First-principles data

Sn3NiSr (I4mm, #107) by r2SCAN+SOC -> unit-cell volume (Z = 2) 245.3 Å³
CdAsP (I212121, #24) by PBEsol -> conventional cell volume 276.6 Å³, number of formula units Z 4
Bi2Zr2O7 (Fd-3m) by HSEsol -> unit-cell volume (Z = 8) 1197 Å³
Fe2HoSiC (Cmcm, #63) by r2SCAN -> unit-cell volume (Z = 4) 267.6 Å³
Cu6NaSe4 (R-3m, #166) by r2SCAN -> volume of the unit cell (hexagonal axes) 582.8 Å³, number of formula units Z 3, volume per atom 17.66 Å³
NbTiSr2O6 (P4/mmm, #123) by rSCAN -> volume of the unit cell 127.3 Å³, number of atoms in the cell 10
AgYSe2 (P3m1, #156) by HSE06 -> conventional cell volume (Z = 1) 106.3 Å³
Zn2BeTe3 (P3m1, #156) by r2SCAN+SOC -> cell volume V (Z = 1) 159.7 Å³, volume per atom 26.62 Å³
NbScS2Br5 (C2/m, #12) by r2SCAN+D4 -> cell volume V (36 atoms) 994.3 Å³
In6Mg5Sc (Immm, #71) by r2SCAN -> cell volume 538.1 Å³, number of atoms in the cell 24, volume per atom 22.42 Å³
Zn2Na2RbCsS4 (C2, #5) by r2SCAN -> unit cell volume 517.1 Å³, number of formula units Z 2
AlIn3Eu2 (P3m1, #156) by r2SCAN -> volume of the conventional unit cell 161.4 Å³, number of formula units Z 1